Computed values

Compound	Space group	Functional	Result
MoTiHfC2N	Imm2, #44	TM	unit cell volume 128.7 Å³; number of atoms in the cell 12
Sb2Te5	R-3m	optB86b-vdW	unit-cell volume (hexagonal axes, Z = 3) 667.4 Å³; volume per atom 31.78 Å³
FeMn3AsP3	Pm, #6	r2SCAN	unit-cell volume 103.1 Å³; number of formula units Z 1
BiSeBr	P6_3mc, #186	rev-vdW-DF2	unit-cell volume (6 atoms) 190.0 Å³
TaAg2Br8	P2/m, #10	r²SCAN+rVV10	volume of the conventional unit cell (11 atoms) 318.8 Å³; volume per atom 28.98 Å³
PtHf2S6	P-3m1, #164	PET-OMat-S+D3(BJ) (machine-learned potential)	cell volume V (9 atoms) 182.1 Å³
rock-salt TaC	Fm-3m, #225	PET-OMAD-S (machine-learned potential)	cell volume V (Z = 4) 87.53 Å³
MgK2B3P5	P2_1, #4	r²SCAN+rVV10	unit-cell volume 401.3 Å³; number of formula units Z 2; volume per atom 18.24 Å³